Calculated properties

According to r²SCAN, NiRhAuSn [F-43m] has an imaginary dielectric function ε2 (interband only) at 0.5 eV of 31, an imaginary dielectric function ε2 (interband only) at 0.75 eV of 23, an imaginary dielectric function ε2 (interband only) at 1 eV of 23, an imaginary dielectric function ε2 (interband only) at 1.25 eV of 19, an imaginary dielectric function ε2 (interband only) at 1.5 eV of 14 and an imaginary dielectric function ε2 (interband only) at 2 eV of 14.
At the r²SCAN level, Y₃Au₄Ge₄ [Immm, orthorhombic] shows an imaginary dielectric function ε2 (interband only) at 0.5 eV of 37, an imaginary dielectric function ε2 (interband only) at 0.75 eV of 22, an imaginary dielectric function ε2 (interband only) at 1 eV of 22, an imaginary dielectric function ε2 (interband only) at 1.25 eV of 23, an imaginary dielectric function ε2 (interband only) at 1.5 eV of 25 and an imaginary dielectric function ε2 (interband only) at 2 eV of 21.
According to r²SCAN, ScZrPdPt [F4̄3m, cubic] has an imaginary dielectric function ε2 (interband only) at 3 eV of 4.1 and an imaginary dielectric function ε2 (interband only) at 5 eV of 13.
At the r²SCAN level, MoPd₄ [I4/m, tetragonal] shows an imaginary dielectric function ε2 (interband only) at 3 eV of 20 and an imaginary dielectric function ε2 (interband only) at 5 eV of 6.1.